{"compound": "ThRu", "space_group": "Cmcm", "method": "r2SCAN meta-GGA", "unit cell volume (Z = 4) [Å³]": 178.5}
{"compound": "Pr2SiO4Te", "space_group": "Pbcm", "method": "r2SCAN meta-GGA", "unit cell volume [Å³]": 525.4, "number of formula units Z": 4, "volume per atom [Å³]": 16.42}
{"compound": "InAl3P3Sb", "space_group": "Amm2", "method": "SOGGA", "unit cell volume [Å³]": 373.5, "number of formula units Z": 2, "volume per atom [Å³]": 23.35}
{"compound": "ilmenite-type magnesium metastannate", "method": "HSE06+D3", "unit cell volume (hexagonal axes, Z = 6) [Å³]": 329.1, "volume per atom [Å³]": 10.97}
{"compound": "Sr7CaAs4", "space_group": "C2/m", "method": "SCAN+rVV10", "unit cell volume [Å³]": 763.2, "number of formula units Z": 2}
{"compound": "V2CGe MAX phase", "method": "rSCAN", "unit cell volume (8 atoms) [Å³]": 93.90}
{"compound": "LaFe3In6", "space_group": "Pmmn", "method": "DFT (PBE)", "unit cell volume [Å³]": 426.8, "number of atoms in the cell": 20}
{"compound": "Zn7S3Te4", "space_group": "R3m", "method": "r2SCAN meta-GGA", "unit cell volume (hexagonal axes) [Å³]": 1032, "number of formula units Z": 3}
{"compound": "SnPt4S3Se7", "space_group": "P3m1", "method": "HSE06+D3", "unit cell volume [Å³]": 316.1, "number of formula units Z": 1, "volume per atom [Å³]": 21.07}
{"compound": "LiLaCdTeO6", "space_group": "R3", "method": "r2SCAN+rVV10", "unit cell volume (hexagonal axes, Z = 3) [Å³]": 358.2}
{"compound": "Ca2MnGaO5", "space_group": "Pnma", "method": "r2SCAN meta-GGA", "unit cell volume [Å³]": 439.6, "number of atoms in the cell": 36}
{"compound": "MoNb6Pd", "space_group": "I4/mmm", "method": "DFT (PBEsol)", "unit cell volume (Z = 2) [Å³]": 270.2}